alpha-Hf: theory against experiment

Heat capacity at 300 K. Calculations give 24.69 J/(K mol Hf) with PET-OMAD-S (machine-learned potential), 25 J/(K mol Hf) with DFT-r2SCAN, 25.24 J/(K mol Hf) with DFT-PBE and 25.18 J/(K mol Hf) with DFT-PBEsol. Experiment gives 26.1 J/(mol K) (heat capacity, α, hcp, 298 to 373 K).

Superconducting temperature. Calculations give 0.22 K with r2SCAN, by McMillan's formula, 0.19 K with DFT-r2SCAN, 0.22 K with r2SCAN, by Allen and Dynes formula, 0.2 K with Eliashberg theory (on r2SCAN's linear response, with PBEsol's spin-orbit correction), by isotropic Eliashberg theory, 0.33 K with PBEsol+SOC, by Allen and Dynes formula, 0.28 K with PBEsol+SOC and 0.32 K with PBEsol+SOC, by McMillan's formula. In the lab it is 0.128 K (hcp).

Lattice constant a. Calculations give 3.22 Å with PBE0, 3.194 Å with r2SCAN+D4, 3.195 Å with DFT-r2SCAN, 3.211 Å with rVV10, 3.157 Å with DFT-PBEsol, 3.183 Å with r2SCAN+D3, 3.119 Å with DFT (LDA), 3.25 Å with LAK, 3.171 Å with optB86b-vdW, 3.22 Å with DFT-HSE06, 3.181 Å with optB88-vdW, 3.159 Å with vdW-DF-cx, 3.158 Å with SCAN and 3.202 Å with DFT-PBE. Measurements give 3.188 Å (hcp (A3), 293 K), 3.2 Å (hexagonal), 3.19 Å (hcp) and 3.197 Å (alpha, close-packed hexagonal).